First-principles data

Crystal	Space group	Functional	Result
TiPtS2Se2	P3m1	PBE+D3(BJ)	volume of the conventional unit cell 240.8 Å³; number of atoms in the cell 12
MgMn4S6	R-3	DFT (r2SCAN)	cell volume V (hexagonal axes, 33 atoms) 580.5 Å³
TiFeCoSi	F-43m	BEEF-vdW	cell volume V (16 atoms) 187.5 Å³; volume per atom 11.72 Å³
Sb3Se4	R-3m	r²SCAN+rVV10	volume of the conventional unit cell (hexagonal axes, Z = 3) 568.1 Å³
HfZr3Se8	P-43m	PET-OMAD-S (machine-learned potential)	cell volume 279.5 Å³; number of formula units Z 1
MgAl2TiO6	R3	DFT (r2SCAN)	cell volume V (hexagonal axes) 277.8 Å³; number of atoms in the cell 30
CoIr7	Fm-3m	DFT (r2SCAN)	volume of the unit cell (Z = 4) 446.4 Å³; volume per atom 13.95 Å³
Ca4Zr4O11	Amm2	hybrid DFT (HSE06)	cell volume (Z = 2) 529.7 Å³; volume per atom 13.94 Å³
Tl4PbSe3	I4/mcm	DFT (r2SCAN)	volume of the conventional unit cell (32 atoms) 932.8 Å³
hexagonal ZrRuAs	-	DFT (r2SCAN)	conventional cell volume (9 atoms) 147.6 Å³; volume per atom 16.40 Å³
ScZrGa3	Cmcm	DFT (r2SCAN)	unit cell volume (20 atoms) 364.2 Å³; volume per atom 18.21 Å³
TiTaCo2Si2	P21/m	PET-OMat-S (machine-learned potential)	unit cell volume 158.1 Å³; number of atoms in the cell 12; volume per atom 13.17 Å³
wurtzite CdTe	P63mc	DFT (r2SCAN)	unit cell volume (Z = 2) 139.9 Å³
Ca3GaN3	P21/c	DFT (r2SCAN)	conventional cell volume 415.2 Å³; number of formula units Z 4; volume per atom 14.83 Å³
Sr2Hf2Ta2O11	P2_1/c	hybrid DFT (HSE06)	volume of the unit cell (68 atoms) 862.2 Å³
ordered CuGaTe1.5Se0.5	C2	DFT (PBEsol)	unit cell volume (16 atoms) 406.6 Å³